Simulation summary

1. Ca₂AlSi₂ (P4/mbm): r2SCAN meta-GGA ħω_p (intraband, unscreened) 3.57 eV, lowest unscreened intraband plasma energy over electric-field directions 3.11 eV, lowest bulk plasmon energy 13.74 eV, absorptance averaged over the solar spectrum in the opaque limit 50 %, light transmittance τ_v of a 10 nm layer 24 %, spectral extent of optical hyperbolicity 0.00 eV
2. SrCaIr₂N₂ (P4̄m2): r2SCAN meta-GGA ħω_p (intraband, unscreened) 5.65 eV, lowest unscreened intraband plasma energy over electric-field directions 1.46 eV, lowest bulk plasmon energy 13.31 eV, localised surface plasmon Q factor (−ε_1/ε_2) for 633 nm light 0.64, absorptance averaged over the solar spectrum in the opaque limit 40 %